When KNaIn2Br6 (R3) is calculated with r²SCAN+rVV10 shifted to the HSE06 gap, the long-wavelength index of refraction is 1.99, the high-frequency dielectric constant ε∞ is 3.95, the real part of the complex refractive index at 589 nm is 2.23, the birefringence in the long-wavelength limit is 0.026, the birefringence Δn at 589 nm is 0.079 and the threshold energy for direct absorption of 1 per micrometer is 2.48 eV.
We ran HSE on a randomly substituted solid solution of Ga0.622Al0.378Sb (F-43m) and found that its calculated electronic band gap is 1.32 eV.
We ran r²SCAN with spin–orbit coupling on La2MnAgAs2O2 (P-4m2) and found that its magnetic anisotropy energy density is -0.53 MJ/m³, its MCA energy is -0.52 meV per magnetic atom and its spin-only magnetisation is 0.30 T.
We ran r²SCAN with HSE06 band edges on Ta vacancy in AgTaO3 (R-3c) (in equilibrium with the phases into which the crystal would decompose) and found that its defect formation energy E^f for a mid-gap Fermi level is 2.29 eV.